With BLYP, we obtain for BaZrIr in P4/nmm (remark: doubtful: it relaxed to a cell whose proportions differ from the given one's by over 8%) a conventional cell volume (Z = 2) of 188.3 Å³.